Within r²SCAN+rVV10, hexagonal WN(10$\bar{1}$0) grown on cubic CaS(100), fit 2 (remark: this method failed a lab check: work of separation) is found to have a work of separation (WoS) of 0.440 J/m^2.

bct In(101) grown on orthorhombic AgCu$_2$PS$_4$(010) was studied in r²SCAN+rVV10 (remark: this method failed a lab check: work of separation), where its work of separation (WoS) equals 0.446 J/m^2.

Within r²SCAN+rVV10, Pb(001) on TiB(210) (FeB structure) is found to have an interfacial cleavage energy of 1.70 J/m^2, a work of adhesion W$_{ad}$ (at most 2γ_metal) of 0.93 J/m^2, a wetting angle θ of 0 ° and a film–substrate separation of 2.10 Å.

hexagonal La(0001) grown on cubic CoSi$_2$(111) was studied in r²SCAN+rVV10, where its work of separation (WoS) equals 3.76 J/m^2, its shortest interatomic distance across the interface equals 2.97 Å and its contact potential difference (CPD) equals -1.84 eV.

rhombohedral RbLuO$_2$(0001) grown on orthorhombic AlInN$_2$(100) [wurtzite (11-20)] was studied in r²SCAN+rVV10, where its work of separation (WoS) equals 0.39 J/m^2, its shortest interatomic distance across the interface equals 3.11 Å and its interface dipole equals -2.75 eV.

Within r²SCAN+rVV10, cubic BaF$_2$(110) grown on orthorhombic FeSe$_2$(101) is found to have a work of separation (WoS) of 0.242 J/m^2, a shortest interatomic distance across the interface of 3.21 Å and an interface dipole of -0.223 eV.

P-1 CaGe2O5(100) on P63/mmc SrIn2P2(0001) was studied in r²SCAN+rVV10, where its work of separation (WoS) equals 1.27 J/m^2, its shortest interatomic distance across the interface equals 2.07 Å and its interface dipole equals 1.91 eV.

Pnma Ir2Si(001) on Fm-3m Al(100) was studied in r²SCAN+rVV10, where its work of separation (WoS) equals 3.96 J/m^2, its shortest interatomic distance across the interface equals 2.39 Å and its contact potential difference (CPD) equals 0.837 eV.